DFT results

Formula & Symmetry & System & Method & Remark & Result & observed \\
\hline
LaZnIn & P63mc, No. 186 & Hg(In) defect, sublattice concentration 1/8 & DFT (PBEsol) & - & energy of substitution 0.23 eV & - \\
pseudocubic Si3P4 & P-43m, No. 215 & Si(P) defect & r²SCAN with HSE06 band edges & - & trap level Et − Ev (+/0) 0.54 eV; trap depth Ec − Et (+/0) 0.47 eV & - \\
β-gallia & - & C(O)–Hf(Ga) & r2SCAN meta-GGA & the host may rearrange around C_O–Hf_Ga(+3); the host may rearrange around C_O(+2) & pairing energy (C(O)^{2+} + Hf(Ga)^{+} -> (C(O)-Hf(Ga))^{3+}, positive means attraction) -1.16 eV & - \\
GdCo2B2C & I4/mmm, No. 139 & - & r2SCAN meta-GGA & - & single-crystal elastic constant C11 299 GPa; single-crystal elastic constant C12 149 GPa; single-crystal elastic constant C13 119 GPa; single-crystal elastic constant C33 302 GPa; single-crystal elastic constant C44 64.6 GPa; single-crystal elastic constant C66 150 GPa & - \\
ZnAlON & Pca21 & - & r²SCANh & - & calculated band gap Eg 3.53 eV & - \\
cadmium diarsenide (110) [I4122] with a niobium pentoxide (100) [C2/c] overlayer & - & - & r²SCAN+rVV10 & - & interfacial work of separation 0.556 J/m²; shortest interatomic distance across the interface 2.31 Å; potential step due to the interface dipole 0.311 eV & - \\
magnesium metasilicate & Cmme, No. 67 & - & r2SCAN meta-GGA & - & theoretical density 2.39 g/cc; E_hull (compound itself excluded from the hull) 67 meV atom⁻¹; cohesion energy 5.98 eV/atom & MgSiO3 (phase not stated): density = 3.192 g/cm³ (298 K, monoclinic crystals) \\
Hg7In & Fm-3m & - & r2SCAN meta-GGA & - & magnetization M 0.00 μB/atom & - \\